First-principles data

r²SCAN gives Zn3Au6Ca2 [R-3c] a hull distance of 0.0 meV per atom, a cohesive energy (E_coh) of 3.21 eV atom⁻¹, a total density of states (TDOS) at E_F of 0.32 per eV per atom, a γ_band of 8.2 mJ/(mol K²), a density of 11.25 g/cm³ and a formation energy E_f calculated with spin–orbit coupling (SOC) of -0.577 eV atom⁻¹.

r²SCAN predicts that ordered Zr1.5Ti0.5Ga [Cmmm] has a hull distance of 84 meV per atom, a cohesive energy (E_coh) of 5.02 eV atom⁻¹, a total density of states (TDOS) at E_F of 0.63 per eV per atom, a γ_band of 4.47 mJ/(mol K²) and a density of 6.62 g/cm³.

r²SCAN predicts that Ca2Ni4SnSi [P-3m1] has a hull distance of 124 meV per atom, a cohesive energy (E_coh) of 4.22 eV atom⁻¹, a total density of states (TDOS) at E_F of 0.53 per eV per atom, a γ_band of 10.08 mJ/(mol K²), a density of 5.24 g/cm³ and a formation energy E_f calculated with spin–orbit coupling (SOC) of -0.382 eV atom⁻¹.

r2SCAN+U predicts that FeK2TeO6 [R-3m] has a hull distance of 93 meV per atom, a total density of states (TDOS) at E_F of 0.42 per eV per atom, a γ_band of 9.9 mJ/(mol K²), a density of 4.44 g/cm³ and a formation energy E_f calculated with spin–orbit coupling (SOC) of -1.475 eV atom⁻¹.

r2SCAN+U predicts that CoAgLiCl6 [C2/c] has a hull distance of 90 meV per atom, a total density of states (TDOS) at E_F of 0.36 per eV per atom, a γ_band of 7.65 mJ/(mol K²) and a density of 3.39 g/cm³.

r2SCAN+rVV10 gives PaCr2Se6 [C2/m] a hull distance of 87 meV per atom, a cohesive energy (E_coh) of 4.38 eV atom⁻¹, a total density of states (TDOS) at E_F of 0.33 per eV per atom, a γ_band of 7.11 mJ/(mol K²), a density of 6.17 g/cm³ and a formation energy E_f calculated with spin–orbit coupling (SOC) of -0.990 eV atom⁻¹.

r²SCAN predicts that CuPt3La2P4 [P-4m2] has a hull distance of 82 meV per atom, a cohesive energy (E_coh) of 5.32 eV atom⁻¹, a total density of states (TDOS) at E_F of 0.24 per eV per atom, a γ_band of 5.6 mJ/(mol K²), a density of 9.80 g/cm³ and a formation energy E_f calculated with spin–orbit coupling (SOC) of -1.077 eV atom⁻¹.

r²SCAN gives GaCu2Ni5 [I4/mmm] a hull distance of 29 meV per atom, a cohesive energy (E_coh) of 4.35 eV atom⁻¹, a total density of states (TDOS) at E_F of 0.54 per eV per atom, a γ_band of 10.24 mJ/(mol K²) and a density of 9.25 g/cm³.

r²SCAN gives scheelite-type europium(II) molybdate (EuMoO4) a hull distance of 0.0 meV per atom, a cohesive energy (E_coh) of 5.97 eV atom⁻¹, a total density of states (TDOS) at E_F of 0.23 per eV per atom, a γ_band of 3.24 mJ/(mol K²) and a density of 6.22 g/cm³.

r²SCAN gives PdCo2Zr6 [Immm] a hull distance of 63 meV per atom, a cohesive energy (E_coh) of 5.54 eV atom⁻¹, a total density of states (TDOS) at E_F of 0.89 per eV per atom, a γ_band of 18.90 mJ/(mol K²) and a density of 7.36 g/cm³.

r²SCAN predicts that NiScBC [P4/nmm] has a hull distance of 0.0 meV per atom, a cohesive energy (E_coh) of 6.26 eV atom⁻¹, a total density of states (TDOS) at E_F of 0.17 per eV per atom, a γ_band of 1.64 mJ/(mol K²) and a density of 4.94 g/cm³.

r²SCAN predicts that BiCoZr3 [P21/m] has a hull distance of 56 meV per atom, a cohesive energy (E_coh) of 5.15 eV atom⁻¹, a total density of states (TDOS) at E_F of 0.72 per eV per atom, a γ_band of 8.45 mJ/(mol K²), a density of 8.47 g/cm³ and a formation energy E_f calculated with spin–orbit coupling (SOC) of -0.319 eV atom⁻¹.

r²SCAN predicts that Sn3Ru2NiSc3 [P-62m] has a hull distance of 53 meV per atom, a cohesive energy (E_coh) of 4.95 eV atom⁻¹, a total density of states (TDOS) at E_F of 0.70 per eV per atom, a γ_band of 14.76 mJ/(mol K²), a density of 7.65 g/cm³ and a formation energy E_f calculated with spin–orbit coupling (SOC) of -0.600 eV atom⁻¹.

r²SCAN gives Au4LaBa3 [Pm] a hull distance of 30 meV per atom, a cohesive energy (E_coh) of 3.75 eV atom⁻¹, a total density of states (TDOS) at E_F of 0.72 per eV per atom, a γ_band of 13.60 mJ/(mol K²), a density of 8.76 g/cm³ and a formation energy E_f calculated with spin–orbit coupling (SOC) of -0.788 eV atom⁻¹.

r²SCAN gives PdMgGd [P-62m] a hull distance of 0.0 meV per atom, a cohesive energy (E_coh) of 3.92 eV atom⁻¹, a total density of states (TDOS) at E_F of 0.64 per eV per atom, a γ_band of 4.53 mJ/(mol K²) and a density of 7.24 g/cm³.

r²SCAN predicts that Pt3Rh2Y [Cmmm] has a hull distance of 75 meV per atom, a cohesive energy (E_coh) of 5.97 eV atom⁻¹, a total density of states (TDOS) at E_F of 0.67 per eV per atom, a γ_band of 9.42 mJ/(mol K²), a density of 13.98 g/cm³ and a formation energy E_f calculated with spin–orbit coupling (SOC) of -0.616 eV atom⁻¹.